First-principles data

At the DFT (r2SCAN) level, vanadium silicide (V$_{5}$Si) [Cmmm] (at p = 3 GPa) shows a distance from V to its farthest first-shell neighbor of 3.105 angstrom and a volumetric strain of -1.444 %.